First-principles data

Compound, Space group, Theory, Result
AlPbS2F, P4/mmm, GGA-PBEsol, volume of the conventional unit cell 85.95 Å³; number of atoms in the cell 5
TiZr, Pmma, PET-OMat-S (machine-learned potential), unit-cell volume (4 atoms) 81.33 Å³; volume per atom 20.33 Å³
Hg4CdSe5, R3m, PET-MAD-S 1.6+D3(BJ) (machine-learned potential), volume of the unit cell (hexagonal axes) 872.9 Å³; number of atoms in the cell 30
wurtzite HgTe, P63mc, r²SCAN, cell volume 142.2 Å³; number of atoms in the cell 4; volume per atom 35.55 Å³
ScLiGe2O6, R3, r²SCAN, "volume of the conventional unit cell (hexagonal axes, 30 atoms) 300.0 Å³"
RhAgS2, R-3m, r2SCAN+rVV10, "unit cell volume (hexagonal axes, Z = 3) 228.6 Å³"
GaZn3Au4Ca2, P-4m2, r²SCAN, unit cell volume (Z = 1) 200.3 Å³; volume per atom 20.03 Å³
NiAs-type NbS, P63/mmc, GGA-PBEsol, unit cell volume 60.44 Å³; number of formula units Z 2